LiSrAs in P-6m2; DFT (PBEsol); unit-cell volume (3 atoms): 70.43 Å³
PtSe2Br2 in C2/m; HSE06+D3; unit-cell volume: 251.5 Å³; number of formula units Z: 2
Ca6Sc2Cu5Au3 in I4mm; SevenNet-0 (machine-learned potential); unit-cell volume: 695.8 Å³; number of atoms in the cell: 32
CsCl-type TiFe; vdW-DF3-opt2; unit-cell volume: 25.12 Å³; number of atoms in the cell: 2
Cd2Hg2TeSe3 in P3m1; DFT (PBEsol); unit-cell volume: 480.9 Å³; number of formula units Z: 2; volume per atom: 30.05 Å³
TiSiO4 in I41md; DFT (PBEsol); unit-cell volume: 218.3 Å³; number of atoms in the cell: 24; volume per atom: 9.095 Å³
AlB3N4 in P-4m2; DFT (PBEsol); unit-cell volume: 55.20 Å³; number of formula units Z: 1
MgCoGe2N4 in Cm; DFT (PBE); unit-cell volume (Z = 2): 215.4 Å³
Ge2Si7C in R3m; DFT (PBEsol); unit-cell volume (hexagonal axes, Z = 3): 555.2 Å³
Co3Cu in P4/mmm; r2SCAN meta-GGA; unit-cell volume: 44.06 Å³; number of formula units Z: 1
LiCuAl2Si in P3m1; r2SCAN meta-GGA; unit-cell volume: 79.30 Å³; number of atoms in the cell: 5
Ti2PtNi2 in P4/mbm; DFT (PBEsol); unit-cell volume: 131.8 Å³; number of atoms in the cell: 10
Li2Ag4PtNi in R-3m; DFT (PBE); unit-cell volume (hexagonal axes, Z = 3): 373.4 Å³
Bi2Sb2Te3 in R-3m; r2SCAN+rVV10; unit-cell volume (hexagonal axes, 21 atoms): 701.2 Å³
C10H2F4O2Te in P-1; r2SCAN+D3(BJ); unit-cell volume (38 atoms): 465.5 Å³
InS in R3m; DFT-LDA; unit-cell volume (hexagonal axes, 12 atoms): 299.6 Å³; volume per atom: 24.97 Å³